Simulation summary

Y6BSe3S2 (No. 12)
functional: MACE-MPA-0 (machine-learned potential)
cell volume (24 atoms): 539.0 Å³

Hf2ZrTaSe8 (No. 6)
functional: r2SCAN+D3(BJ)
volume of the unit cell: 291.3 Å³
number of atoms in the cell: 12
volume per atom: 24.28 Å³

FeSb2O6 (No. 136)
functional: r2SCAN+U
unit cell volume: 206.3 Å³
number of atoms in the cell: 18
volume per atom: 11.46 Å³

KNa2Hg3Sb3 (P-62m)
functional: HSEsol
unit cell volume: 287.6 Å³
number of atoms in the cell: 9

CaCu2O4 (I41/a)
functional: r2SCAN+U
volume of the conventional unit cell (Z = 4): 306.0 Å³

Tl2Cu6Te7 (No. 71)
functional: r²SCAN
cell volume V: 768.9 Å³
number of formula units Z: 2

Sn2SSeTe2 (No. 156)
functional: rev-vdW-DF2
unit cell volume: 171.1 Å³
number of formula units Z: 1

La2TiIr3Si4 (P-4m2)
functional: r²SCAN
conventional cell volume: 181.9 Å³
number of atoms in the cell: 10
volume per atom: 18.19 Å³

Al2S2Se (No. 164)
functional: rev-vdW-DF2
unit cell volume: 111.8 Å³
number of formula units Z: 1

MgCd4ZnO6 (No. 8)
functional: revPBE
unit-cell volume (Z = 2): 305.4 Å³
volume per atom: 12.72 Å³

In2NiSn (No. 225)
functional: r²SCAN
unit cell volume: 340.8 Å³
number of atoms in the cell: 16

CdGa2 (No. 141)
functional: PET-OMat-S (machine-learned potential)
volume of the conventional unit cell (Z = 4): 256.0 Å³